According to DFT (r2SCAN), Mo2C [P-31m] has a highest phonon energy of 85 meV.
According to DFT (r2SCAN), PSnSr [P4/nmm, no. 129] has a highest phonon energy of 48 meV.
At the DFT (r2SCAN) level, TiW$_{3}$ [P4/mmm, no. 123] shows a highest phonon energy of 38 meV.
According to PBEsol with spin–orbit coupling, BiCa [P6$_{3}$/mmc, no. 194] has a highest phonon energy of 21 meV.